Calculated properties

formula; symmetry; system; functional; remark; result; lab value
Pt2RhFe; Cmmm; -; r2SCAN; -; "energy above the convex hull 39 meV/atom; atomisation energy per atom 5.60 eV atom⁻¹; D(EF) 0.83 per eV per atom; unenhanced Sommerfeld coefficient γ 7.80 mJ/(mol K²); mass density 15.94 g/cm³; formation energy with SOC -0.222 eV atom⁻¹"; -
FeTa4Ge; P4/mcc; -; r2SCAN; -; "energy above the convex hull 44 meV/atom; atomisation energy per atom 6.93 eV atom⁻¹; D(EF) 0.57 per eV per atom; unenhanced Sommerfeld coefficient γ 8.04 mJ/(mol K²); mass density 14.45 g/cm³; formation energy with SOC -0.216 eV atom⁻¹"; -
L21 InCu2Zr; -; at 4 GPa; PBEsol; -; "lowest optical phonon frequency at Γ (imaginary shown as negative) 145.1 cm-1; average linear CTE at room temperature 10.57 10⁻⁶/K; Grüneisen γ(300 K) 1.862; constant-pressure heat capacity at room temperature 97.96 J/(mol K); S(298.15 K) 144.40 J/(mol K)"; -
PtPdHf; I4mm; -; r2SCAN; -; "energy above the convex hull 66 meV/atom; atomisation energy per atom 6.38 eV atom⁻¹; D(EF) 0.53 per eV per atom; unenhanced Sommerfeld coefficient γ 3.75 mJ/(mol K²); mass density 15.63 g/cm³; formation energy with SOC -0.980 eV atom⁻¹"; -
Sc2GeC; P6_3/mmc; -; r2SCAN; -; "energy above the convex hull 26 meV/atom; atomisation energy per atom 5.64 eV atom⁻¹; D(EF) 0.17 per eV per atom; unenhanced Sommerfeld coefficient γ 1.60 mJ/(mol K²); mass density 4.35 g/cm³"; -
LuTe; P-6m2; -; PBEsol; -; S(298.15 K) 89.76 J/(mol K); -
Ti4Fe2GdKO12; P4_2mc; -; a learned potential, harmonic, at constant volume, without any electrons' part, on a structure that the potential relaxed and DFT didn't; -; harmonic heat capacity at 298 K by a learned potential 386 J/(mol K); -
InBa4N; Cmcm; -; r²SCAN+rVV10; -; "energy above the convex hull 15 meV/atom; atomisation energy per atom 3.26 eV atom⁻¹; D(EF) 0.62 per eV per atom; unenhanced Sommerfeld coefficient γ 8.82 mJ/(mol K²); mass density 4.92 g/cm³"; -
Ru3Zr2GeSi3; Amm2; -; PBEsol+DMFT; -; electronic specific heat coefficient 12.402 mJ/(mol K²); -
Rb6O2Se; P31m; -; r²SCAN+rVV10; -; "CV at 50 K 117.9 J/(mol K); CV at 100 K 174.6 J/(mol K); CV at 200 K 207.9 J/(mol K); CV at 298 K 216.9 J/(mol K); CV at 600 K 222.3 J/(mol K); CV at 1000 K 224.1 J/(mol K)"; -
Ru2Ag3LiO6; C2/m; -; r2SCAN; -; "energy above the convex hull 0.0 meV/atom; atomisation energy per atom 4.28 eV atom⁻¹; D(EF) 0.11 per eV per atom; unenhanced Sommerfeld coefficient γ 3.2 mJ/(mol K²); mass density 7.10 g/cm³"; -
ordered Ba0.5Sr0.5MgSi; P4mm; -; r2SCAN; -; "vibrational entropy S_vib at T = 50 K 10.8 J/(mol K); vibrational entropy S_vib at T = 100 K 33.6 J/(mol K); vibrational entropy S_vib at T = 200 K 72.6 J/(mol K); vibrational entropy S_vib at T = 298 K 99.6 J/(mol K); vibrational entropy S_vib at T = 600 K 150.3 J/(mol K); vibrational entropy S_vib at T = 1000 K 188.1 J/(mol K)"; -
YbIrSn; P-62m; -; r2SCAN; -; "energy above the convex hull 7 meV/atom; atomisation energy per atom 4.90 eV atom⁻¹; D(EF) 0.93 per eV per atom; unenhanced Sommerfeld coefficient γ 6.60 mJ/(mol K²); mass density 12.86 g/cm³; formation energy with SOC -0.778 eV atom⁻¹"; -
Ga3Ir4MnLa2; P-4m2; -; r2SCAN; -; "energy above the convex hull 0.0 meV/atom; atomisation energy per atom 5.58 eV atom⁻¹; D(EF) 0.36 per eV per atom; unenhanced Sommerfeld coefficient γ 8.5 mJ/(mol K²); mass density 11.5 g/cm³; formation energy with SOC -0.756 eV atom⁻¹"; -
Zr3Sc4O12; P-1; -; r2SCAN; -; "vibrational entropy S_vib at T = 50 K 15 J/(mol K); vibrational entropy S_vib at T = 100 K 66 J/(mol K); vibrational entropy S_vib at T = 200 K 205 J/(mol K); vibrational entropy S_vib at T = 298 K 332 J/(mol K); vibrational entropy S_vib at T = 600 K 618 J/(mol K); vibrational entropy S_vib at T = 1000 K 847 J/(mol K)"; -
BaO2F3; P-1; -; r²SCAN+rVV10; -; "vibrational entropy S_vib at T = 50 K 23.4 J/(mol K); vibrational entropy S_vib at T = 100 K 66.0 J/(mol K); vibrational entropy S_vib at T = 200 K 138.0 J/(mol K); vibrational entropy S_vib at T = 298 K 187.8 J/(mol K); vibrational entropy S_vib at T = 600 K 283.2 J/(mol K); vibrational entropy S_vib at T = 1000 K 356.4 J/(mol K)"; -
Sc5NCl8; C2/m; -; r2SCAN; -; "energy above the convex hull 1 meV/atom; atomisation energy per atom 4.76 eV atom⁻¹; D(EF) 0.28 per eV per atom; unenhanced Sommerfeld coefficient γ 9.2 mJ/(mol K²); mass density 3.00 g/cm³"; -
VBaS2H; P4/mmm; -; PBEsol+DMFT; -; electronic specific heat coefficient 29.755 mJ/(mol K²); -
CoSe2; C2/m; -; r2SCAN; -; "energy above the convex hull 20 meV/atom; atomisation energy per atom 3.58 eV atom⁻¹; D(EF) 0.26 per eV per atom; unenhanced Sommerfeld coefficient γ 1.83 mJ/(mol K²); mass density 6.98 g/cm³"; "CoSe2 (Pa-3): density 7.1618 g/cm³ (300 K); CoSe2 (phase not stated): Sommerfeld coefficient 11.01 mJ/(mol K²) (polycrystal)"
Pt2Rh6NiLa3; R-3m; -; r2SCAN; -; "energy above the convex hull 44 meV/atom; atomisation energy per atom 5.68 eV atom⁻¹; D(EF) 0.53 per eV per atom; unenhanced Sommerfeld coefficient γ 14.9 mJ/(mol K²); mass density 11.41 g/cm³; formation energy with SOC -0.635 eV atom⁻¹"; -
RhIrFe2Al4; P4/mmm; -; PBEsol+DMFT; -; electronic specific heat coefficient 19.424 mJ/(mol K²); -
RhMo3; Pm-3n; -; PBEsol+DMFT; -; electronic specific heat coefficient 12.892 mJ/(mol K²); -
CaRhGe; P21/c; -; r2SCAN; -; "energy above the convex hull 36 meV/atom; atomisation energy per atom 4.60 eV atom⁻¹; D(EF) 0.32 per eV per atom; unenhanced Sommerfeld coefficient γ 2.28 mJ/(mol K²); mass density 5.99 g/cm³"; -
Ba2Zn2Ga2Cr7Sn2O22; P-3m1; -; r²SCAN+U; -; "energy above the convex hull 0.0 meV/atom; D(EF) 0.23 per eV per atom; unenhanced Sommerfeld coefficient γ 20.4 mJ/(mol K²); mass density 5.84 g/cm³; formation energy with SOC -2.362 eV atom⁻¹"; -
Ni2CaSiP; P4/nmm; -; r2SCAN; -; "energy above the convex hull 13 meV/atom; atomisation energy per atom 4.71 eV atom⁻¹; D(EF) 0.53 per eV per atom; unenhanced Sommerfeld coefficient γ 6.20 mJ/(mol K²); mass density 5.01 g/cm³"; -
CoZrHfAs; P2_1/m; -; r2SCAN; -; "energy above the convex hull 71 meV/atom; D(EF) 0.57 per eV per atom; unenhanced Sommerfeld coefficient γ 5.40 mJ/(mol K²); mass density 9.63 g/cm³; formation energy with SOC -0.803 eV atom⁻¹"; -
YRu2Ga2C; P4/mmm; -; r2SCAN; -; "energy above the convex hull 36 meV/atom; atomisation energy per atom 5.46 eV atom⁻¹; D(EF) 0.51 per eV per atom; unenhanced Sommerfeld coefficient γ 7.26 mJ/(mol K²); mass density 8.04 g/cm³"; -
NiPd5Au2; Pbam; -; r2SCAN; -; "energy above the convex hull 24 meV/atom; atomisation energy per atom 4.04 eV atom⁻¹; D(EF) 0.63 per eV per atom; unenhanced Sommerfeld coefficient γ 11.84 mJ/(mol K²); mass density 13.47 g/cm³; formation energy with SOC -0.051 eV atom⁻¹"; -
GaFe2Zr; Fm-3m; at the lattice parameters of TiFe2Ga; PBEsol+DMFT; doubtful: a control may not isolate what it is meant to, or may not be quite as described; electronic specific heat coefficient 21.624 mJ/(mol K²); -
P2O5; Fdd2; -; r2SCAN; -; "CV at 50 K 16.8 J/(mol K); CV at 100 K 42.0 J/(mol K); CV at 200 K 78.4 J/(mol K); CV at 298 K 103.6 J/(mol K); CV at 600 K 144.2 J/(mol K); CV at 1000 K 161.7 J/(mol K)"; heat capacity 204.8 J/(mol K) for P4O10 (orthorhombic, 298 K)
VTeSe; C2/m; -; r²SCAN+rVV10; -; "energy above the convex hull 76 meV/atom; atomisation energy per atom 4.06 eV atom⁻¹; D(EF) 0.39 per eV per atom; unenhanced Sommerfeld coefficient γ 2.76 mJ/(mol K²); mass density 6.01 g/cm³; formation energy with SOC -0.676 eV atom⁻¹"; -
GaCuCa; C2/m; -; r2SCAN; -; "energy above the convex hull 23 meV/atom; atomisation energy per atom 3.30 eV atom⁻¹; D(EF) 0.43 per eV per atom; unenhanced Sommerfeld coefficient γ 3.03 mJ/(mol K²); mass density 4.91 g/cm³"; -